First-principles data

Within r2SCAN, La2Sc4Sn3O2 [I4/mmm] is found to have a net magnetization of 0.072 T and a spin polarization at the Fermi level of 7 %.